Simulation summary

At the r2SCAN meta-GGA level, Cd2OSe (space group I-42d, #122) shows a cell volume V (16 atoms) of 344.8 Å³.